| Formula | Space group | Theory | Result | experiment |
|---|---|---|---|---|
| LiPaF6 | R-3 | r2SCAN | energy above the convex hull 0.0 meV/atom; cohesive energy per atom 5.49 eV atom⁻¹; mass density 5.17 g/cm³; DFT+SOC formation energy -3.855 eV atom⁻¹ | - |
| K4MnNp3O12 | Im-3m, No. 229 | r2SCAN+U | energy above the convex hull 13 meV/atom; mass density 6.18 g/cm³ | - |
| Zr2Br3Cl3 | P-62m, No. 189 | r2SCAN+rVV10 | energy above the convex hull 11 meV/atom; cohesive energy per atom 4.39 eV atom⁻¹; mass density 3.80 g/cm³ | - |
| USiPO | Pmc21, No. 26 | r2SCAN | energy above the convex hull 436 meV/atom; cohesive energy per atom 5.46 eV atom⁻¹; mass density 6.74 g/cm³; DFT+SOC formation energy -1.355 eV atom⁻¹ | - |
| Ag2MgCr2O8 | Amm2 | r2SCAN | energy above the convex hull 91 meV/atom; cohesive energy per atom 4.45 eV atom⁻¹; mass density 4.37 g/cm³ | - |
| Pa2ICl8 | C2/m, No. 12 | r2SCAN+rVV10 | energy above the convex hull 96 meV/atom; cohesive energy per atom 4.34 eV atom⁻¹; mass density 3.75 g/cm³; DFT+SOC formation energy -2.004 eV atom⁻¹ | - |
| C7H16N2O4 | P21, No. 4 | r2SCAN+rVV10 | energy above the convex hull 88 meV/atom; cohesive energy per atom 4.35 eV atom⁻¹; mass density 1.36 g/cm³ | - |
| bismuth fluoride | P63/mmc, No. 194 | r2SCAN | energy above the convex hull 40 meV/atom; cohesive energy per atom 3.80 eV atom⁻¹; mass density 8.57 g/cm³; DFT+SOC formation energy -2.413 eV atom⁻¹ | BiF3 (phase not stated): cohesive energy = 3.47 eV per atom (heats of formation), density = 8.3 g/cm³, formation enthalpy = -2.36 eV/atom (298 K) |
| CsIn4Cl5 | C2/m, No. 12 | r2SCAN+rVV10 | energy above the convex hull 120 meV/atom; cohesive energy per atom 2.98 eV atom⁻¹; mass density 3.84 g/cm³ | - |
| Li2FeCl4 | Imma | r2SCAN+U | energy above the convex hull 0.0 meV/atom; mass density 2.50 g/cm³ | - |
| C12H24CuN10O8 | P-1, No. 2 | r2SCAN+rVV10 | energy above the convex hull 197 meV/atom; cohesive energy per atom 4.45 eV atom⁻¹; mass density 1.72 g/cm³ | - |
| Rb2PbGeCl6 | P1, No. 1 | r2SCAN+rVV10 | energy above the convex hull 50 meV/atom; cohesive energy per atom 3.31 eV atom⁻¹; mass density 3.60 g/cm³; DFT+SOC formation energy -1.611 eV atom⁻¹ | - |